Calculations on the point defect La(Hg) in HgGa4P4Se (space group R3m, rhombohedral) (defect formation energy minimized over growth conditions) with r2SCAN with HSE06 band edges yield a formation energy with Fermi level at valence band top (charge +1) of 1.50 eV and a formation energy with Fermi level at valence band top (charge -1) of 4.26 eV.

With r2SCAN+rVV10 with HSE06 band edges, we obtain for the point defect H(i) in K2Te (space group Fm-3m, cubic) (defect formation energy minimized over growth conditions) a formation energy with Fermi level at valence band top (charge +1) of 0.42 eV, a formation energy with Fermi level at valence band top (charge 0) of 2.19 eV and a formation energy with Fermi level at valence band top (charge -1) of 3.73 eV.

Calculations on the point defect V(S) in AgZn3InS5 (space group P1, triclinic) (Wyck. 1a, frac. coords. 0.39 0.02 0.99, most defect-favoring growth limit) with r2SCAN with HSE06 band edges (remark: further charges may be stable) yield a formation energy with Fermi level at valence band top (charge +2) of 0.27 eV, a formation energy with Fermi level at valence band top (charge +1) of 1.27 eV and a formation energy with Fermi level at valence band top (charge 0) of 1.86 eV.

With r2SCAN with HSE06 band edges, we obtain for Li on Mg's site in Mg2CdS3 (space group Fdd2) (site 8a at 0 0 0.5, in the growth that favours it most) a formation energy with Fermi level at valence band top (charge +1) of 0.76 eV, a formation energy with Fermi level at valence band top (charge 0) of 1.13 eV and a formation energy with Fermi level at valence band top (charge -1) of 2.14 eV.

Calculations on the point defect N(O) in Sn2O(SO4) (space group P-421c, tetragonal) (Wyckoff position 8e (0.17, 0.19, 0.65), at the chemical potential limit most favorable to the defect) with r2SCAN with HSE06 band edges (remark: further charges may be stable) yield a formation energy with Fermi level at valence band top (charge +1) of 2.10 eV, a formation energy with Fermi level at valence band top (charge 0) of 3.29 eV and a formation energy with Fermi level at valence band top (charge -1) of 4.37 eV.

Calculations on the point defect V(Se) in GeSiSe3 (space group C2/m, monoclinic) (Wyckoff 4i, x = 0.31, y = 0, z = 0.12, growth conditions giving the defect its lowest formation energy) with r2SCAN+rVV10 with HSE06 band edges (remark: further charges may be stable; From another starting structure this defect rearranged the whole cell, so a lower form exists, its energies are upper limits, and its levels may be wrong) yield a formation energy with Fermi level at valence band top (charge +2) of 1.57 eV, a formation energy with Fermi level at valence band top (charge +1) of 1.15 eV and a formation energy with Fermi level at valence band top (charge 0) of 0.69 eV.

With r2SCAN with HSE06 band edges, we obtain for F on S's site in Mg6SeS5 (space group C2/m) (site 4h at 0 0.17 0.5, in the growth that favours it most) (remark: further charges may be stable) a formation energy with Fermi level at valence band top (charge +1) of -1.53 eV and a formation energy with Fermi level at valence band top (charge -1) of 5.49 eV.

With r2SCAN with HSE06 band edges, we obtain for Li vacancy in NaLi3SiO4 (space group I41/a) (site 16f at 0.0 0.39 0.32, in the growth that favours it most) (remark: further charges may be stable) a formation energy with Fermi level at valence band top (charge 0) of 1.60 eV and a formation energy with Fermi level at valence band top (charge -1) of 3.53 eV.

With r2SCAN with HSE06 band edges, we obtain for the point defect Ba(Cs) in CsOH (space group Pnma, orthorhombic) (defect formation energy minimized over growth conditions) a formation energy with Fermi level at valence band top (charge +1) of -2.82 eV.

With r2SCAN with HSE06 band edges, we obtain for the point defect La(Y) in LaY3O6 (space group C2, monoclinic) (growth environment most conducive to this defect, lattice site 4c (0.24, 0.28, 0.74)) (remark: further charges may be stable) a formation energy with Fermi level at valence band top (charge 0) of 0.07 eV and a formation energy with Fermi level at valence band top (charge -1) of 4.93 eV.

Calculations on the point defect Ta(i) in fergusonite TbTaO4 (defect formation energy minimized over growth conditions) with r2SCAN with HSE06 band edges (remark: further charges may be stable) yield a formation energy with Fermi level at valence band top (charge +5) of -12.62 eV, a formation energy with Fermi level at valence band top (charge +4) of -9.61 eV, a formation energy with Fermi level at valence band top (charge +3) of -6.64 eV, a formation energy with Fermi level at valence band top (charge +2) of -3.03 eV and a formation energy with Fermi level at valence band top (charge 0) of 4.99 eV.

Calculations on the point defect Ca(i) in double perovskite Ca3TeO6 (defect formation energy minimized over growth conditions) with r2SCAN with HSE06 band edges (remark: further charges may be stable) yield a formation energy with Fermi level at valence band top (charge +1) of 2.90 eV and a formation energy with Fermi level at valence band top (charge 0) of 6.34 eV.

Calculations on the point defect V(Ti) in BaSrTiS4 (space group P21/m, monoclinic) (defect formation energy minimized over growth conditions) with r2SCAN+rVV10 with HSE06 band edges (remark: further charges may be stable) yield a formation energy with Fermi level at valence band top (charge +2) of -1.44 eV, a formation energy with Fermi level at valence band top (charge +1) of 0.16 eV, a formation energy with Fermi level at valence band top (charge 0) of 1.68 eV, a formation energy with Fermi level at valence band top (charge -1) of 3.85 eV and a formation energy with Fermi level at valence band top (charge -2) of 5.05 eV.

Calculations on the point defect N(S) in Cu2ZnSiTeS3 (space group Cm, monoclinic) (Wyck. 2a, frac. coords. 0.86 0 0.71, most defect-favoring growth limit) with r2SCAN with HSE06 band edges (remark: further charges may be stable) yield a formation energy with Fermi level at valence band top (charge -1) of 3.06 eV.

With r2SCAN with HSE06 band edges, we obtain for N on S's site in Y2ScInS6 (space group R3) (site 9b at 0.04 0.68 0.27, in the growth that favours it most) (remark: further charges may be stable) a formation energy with Fermi level at valence band top (charge +3) of 0.50 eV, a formation energy with Fermi level at valence band top (charge +1) of 1.65 eV and a formation energy with Fermi level at valence band top (charge -1) of 3.69 eV.

Calculations on P on S's site in Ba2TiS4 (space group Pnma) (site 4c at 0.19 0.25 0.4, in the growth that favours it most) with r2SCAN+rVV10 with HSE06 band edges yield a formation energy with Fermi level at valence band top (charge +3) of -1.21 eV, a formation energy with Fermi level at valence band top (charge +2) of -0.47 eV, a formation energy with Fermi level at valence band top (charge +1) of 0.56 eV, a formation energy with Fermi level at valence band top (charge 0) of 2.10 eV and a formation energy with Fermi level at valence band top (charge -1) of 3.26 eV.